With rVV10, we obtain for ordered ZrBr2.5Cl0.5 (Amm2, no. 38) a unit cell volume (16 atoms) of 481.3 Å³.
With r2SCAN+rVV10, we obtain for CdAg2Se2 (P-3m1, no. 164) a unit cell volume (Z = 1) of 108.4 Å³.
Calculations on IrSn11Sr4O16 (P1, no. 1) with DFT (r2SCAN) yield a unit cell volume (Z = 1) of 587.5 Å³.
Calculations on KTcO4 (P21/c) with r2SCAN+rVV10 yield a unit cell volume (Z = 4) of 412.1 Å³ and a volume per atom of 17.17 Å³.